Formula; Space group; Theory; Result
SrPtH2Cl8; P-1; r2SCAN+rVV10; "volume of the conventional unit cell 285.2 Å³; number of formula units Z 1"
CsAlTe2; I4/mcm; HSE; "unit cell volume 610.5 Å³; number of atoms in the cell 16; volume per atom 38.16 Å³"
Ba2O9Sn3Sr; P4/mmm, tetragonal; MACE-MPA-0 (machine-learned potential); "conventional cell volume 215.8 Å³; number of atoms in the cell 15; volume per atom 14.39 Å³"
InZnZr2; P4/mmm, tetragonal; r²SCAN; "cell volume V 80.43 Å³; number of formula units Z 1"
RbLi2FeF6; R-3; r2SCAN+U; "unit cell volume (hexagonal axes) 405.3 Å³; number of formula units Z 3; volume per atom 13.51 Å³"
La2O7Si2; C2/m, monoclinic; HSE12; "volume of the unit cell 321.7 Å³; number of formula units Z 2"
GeN4Si2; P21/m, monoclinic; r²SCAN; "unit cell volume (14 atoms) 154.2 Å³; volume per atom 11.02 Å³"
CuZn5Zr6; Immm, orthorhombic; r²SCAN; "conventional cell volume (Z = 2) 436.6 Å³; volume per atom 18.19 Å³"
BaCl8In2Th; Pmmm, orthorhombic; r2SCAN+rVV10; conventional cell volume (12 atoms) 365.0 Å³
Ca2I6Mn; P-31m, trigonal; LDA; "cell volume 316.2 Å³; number of atoms in the cell 9; volume per atom 35.14 Å³"
ZrTi6Sn4; R-3m; r2SCAN+rVV10; "unit cell volume (hexagonal axes) 636.9 Å³; number of formula units Z 3; volume per atom 19.30 Å³"
CuS; P42/mmc; PET-OMAD-S (machine-learned potential); unit-cell volume (4 atoms) 68.87 Å³
B2CsPt2; I4/mmm, tetragonal; r2SCAN+rVV10; "volume of the unit cell 200.2 Å³; number of formula units Z 2"
Ge3La2S6; R3m, rhombohedral; LDA; unit cell volume (hexagonal axes, Z = 3) 730.2 Å³
TaSiAs; P3112; mBEEF; "cell volume V 135.3 Å³; number of formula units Z 3"
IOCl; P21; r2SCAN+rVV10; cell volume V (Z = 2) 142.1 Å³
B3Hf3N2Zr3; Cm, monoclinic; GGA-PBEsol; unit cell volume (Z = 2) 310.1 Å³
C2MgO6Rb2; R-3m, rhombohedral; GGA-PBEsol; "conventional cell volume (hexagonal axes, 33 atoms) 430.0 Å³; volume per atom 13.03 Å³"
In5BiSe; P21/m; r2SCAN+rVV10; "unit cell volume 405.0 Å³; number of formula units Z 2"
CoNiCu4; P3m1; GGA-PBEsol; "cell volume V 65.90 Å³; number of atoms in the cell 6"
MgMn2Pd4Sb; P4/mmm; r²SCAN; unit cell volume (Z = 1) 127.8 Å³
TiTaRuCo5; Pmm2; MACE-MPA-0 (machine-learned potential); unit cell volume (Z = 1) 99.22 Å³
CdGe3I8; R-3m, rhombohedral; LDA; unit cell volume (hexagonal axes, 36 atoms) 1223 Å³
PRe3; I-42m, tetragonal; PET-OMat-S (machine-learned potential); unit cell volume (Z = 8) 454.9 Å³
CaO12Sn2SrZr4; I4/mmm, tetragonal; MACE-MPA-0 (machine-learned potential); "volume of the unit cell 595.8 Å³; number of formula units Z 2"
Mg5Se6Zn; R3, rhombohedral; LDA; unit cell volume (hexagonal axes, 36 atoms) 892.2 Å³
HfSi6TaV; P2, monoclinic; BEEF-vdW; "cell volume V 130.5 Å³; number of atoms in the cell 9"
O8Si3Zr; Fmm2, orthorhombic; rigid-ion Morse (force field); "volume of the unit cell 1017 Å³; number of formula units Z 4"
AgAu4; I4/m, tetragonal; r²SCAN; "unit cell volume 175.1 Å³; number of formula units Z 2"
BaGa2Si2; Cmcm; r²SCAN; unit-cell volume (Z = 4) 458.7 Å³
AlB3P3Sb; Amm2, orthorhombic; GGA-PBE; conventional cell volume (Z = 2) 243.9 Å³
Nb7Ta; Immm, orthorhombic; HSE; "cell volume V 285.8 Å³; number of formula units Z 2"